Computed values

| formula | symmetry | functional | result |
|---|---|---|---|
| Nb10S16F3 | No. 160 | r2SCAN+rVV10 | unit cell volume (hexagonal axes, 87 atoms) 1657 Å³ |
| strontium diazenide | No. 15 | r2SCAN+SOC | conventional cell volume (12 atoms) 183.0 Å³ |